DFT results

Within SCAN, triclinic SrMg3PbN4 (P1) (ordered, space group Cm, 36% unlike pairs) (remark: doubtful: it includes the strain energy of another functional's geometry) is found to have an energy relative to the Cm ordering with 46% unlike pairs of -0.063 meV atom⁻¹.